Calculated properties

MS1 predicts that a film, in (100) orientation, of BiRh2La2 (thickness: approx. 8 Å, indexing: ordered cell, substitution: Nd for outermost La) has a work function of 2.88 eV. r²SCAN predicts that the (10-10) facet of beta-Sn5Ti6 (outermost layer 2 Sn, subsurface 2 Ti) has a work function of 4.50 eV. r2SCAN+D3(BJ) predicts that the (001) facet of Sn3GaSc2 (I41/amd, No. 141) (slab thickness = 7.5 Å) has a work function of 4.32 eV. r²SCAN predicts that the (111) surface of cubic perovskite CsYbF3 (Pm-3m) (ending in Yb over CsF3) has a work function of 3.52 eV.